hexagonal intermetallic SrPdAg₄ [P6̄m2, No. 187] by r2SCAN meta-GGA -> EFG V_zz (Sr) 6.27 ×10²¹ V/m², asymmetry parameter η of the Sr EFG tensor 0.00, absolute value of the nuclear quadrupole coupling constant of strontium 46.2 MHz, highest NQR transition frequency for Sr 7.71 MHz, EFG V_zz (Pd) -6.07 ×10²¹ V/m², asymmetry parameter η of the Pd EFG tensor 0.00
triclinic As₂₆Ga₂₇N [P1, No. 1] by r2SCAN meta-GGA -> EFG V_zz (N) 0.41 ×10²¹ V/m², asymmetry parameter η of the N EFG tensor 0.82, absolute value of the nuclear quadrupole coupling constant of nitrogen 0.204 MHz, highest NQR transition frequency for N 0.195 MHz
TiCl4 [P21/c] by r2SCAN+rVV10 -> EFG V_zz (Ti) 0.29 ×10²¹ V/m², asymmetry parameter η of the Ti EFG tensor 0.63, absolute value of the nuclear quadrupole coupling constant of titanium 1.75 MHz, highest NQR transition frequency for Ti 0.359 MHz
tetragonal F₅Fr₂NbO [I4mm, No. 107] by r2SCAN meta-GGA -> EFG V_zz (O) -5.38 ×10²¹ V/m², asymmetry parameter η of the O EFG tensor 0.00, absolute value of the nuclear quadrupole coupling constant of oxygen 3.33 MHz, highest NQR transition frequency for O 0.999 MHz
PuIBrF [R3m] by r2SCAN+rVV10 -> EFG V_zz (I) 6.90 ×10²¹ V/m², asymmetry parameter η of the I EFG tensor 0.78, absolute value of the nuclear quadrupole coupling constant of iodine 115 MHz, highest NQR transition frequency for I 31.5 MHz, EFG V_zz (Br) 3.65 ×10²¹ V/m², asymmetry parameter η of the Br EFG tensor 0.08
monoclinic AuCuSSe₃ [P2₁/m, No. 11] by r2SCAN meta-GGA -> EFG V_zz (Cu) -2.15 ×10²¹ V/m², asymmetry parameter η of the Cu EFG tensor 0.46, absolute value of the nuclear quadrupole coupling constant of copper 11.4 MHz, highest NQR transition frequency for Cu 5.93 MHz, EFG V_zz (S) -21.6 ×10²¹ V/m², asymmetry parameter η of the S EFG tensor 0.47
KSn2VF8 [P-1] by r2SCAN+U+rVV10 -> EFG V_zz (K) 3.65 ×10²¹ V/m², asymmetry parameter η of the K EFG tensor 0.47, absolute value of the nuclear quadrupole coupling constant of potassium 5.32 MHz, highest NQR transition frequency for K 2.75 MHz, EFG V_zz (Sn) -19.0 ×10²¹ V/m², asymmetry parameter η of the Sn EFG tensor 0.28
orthorhombic intermetallic LaMg₃In₂ [Immm, No. 71] by r2SCAN meta-GGA -> EFG V_zz (La) 11.1 ×10²¹ V/m², asymmetry parameter η of the La EFG tensor 0.03, absolute value of the nuclear quadrupole coupling constant of lanthanum 55.4 MHz, highest NQR transition frequency for La 11.9 MHz